With DFT-r2SCAN, we obtain for monoclinic La8GaAl2 (space group C2/m) an elastic modulus c11 of 48.0 GPa, an elastic modulus c12 of 24.9 GPa, an elastic modulus c13 of 30.2 GPa, an elastic modulus c22 of 67.3 GPa, an elastic modulus c23 of 36.8 GPa and an elastic modulus c33 of 49.8 GPa.

Calculations on AgCoAsO4 (space group I-4) with r2SCAN+U yield an electron effective mass of 0.38 m_0.

With r2SCAN+rVV10 shifted to the HSE06 gap, we obtain for monoclinic LaIn2PuTe4 (space group P2/m) a refractive index in the long-wavelength limit of 3.38, an ε∞ of 11.4, an index of refraction n for 589 nm light of 3.78, a birefringence Δn at long wavelengths of 0.020, a birefringence Δn at 589 nm of 0.153 and a direct optical absorption onset E_onset at 1 μm⁻¹ of 0.87 eV.

Calculations on orthorhombic Ge4S5 (space group Cmcm) with an independent-particle absorption spectrum (r2SCAN+D4, shifted to HSE06's gap) yield a theoretical offset of the absorption edge above Eg of 0.03 eV, a birefringence Δn at 589 nm of 0.887 and an index of refraction n for 589 nm light of 2.91.